Calculated properties

Mg14ZrCu [#187] | r²SCAN | unscreened free-electron (Drude) plasma energy 4.01 eV | minimum Drude plasma frequency over polarization directions 3.00 eV | first (lowest) plasmon energy 11.50 eV | Q_LSP (−ε′/ε″) at 633 nm 1.2 | solar absorptance αs (opaque) 22 % | visible transmittance T_vis at a film thickness of 10 nm 21 %